First-principles data

compound  symmetry  method  spin moment at the Ce site [μ_B]  spin moment at the Co site [μ_B]
CeCoIn<sub>5</sub>  P4/mmm  HSE06+D3  1.05  1.76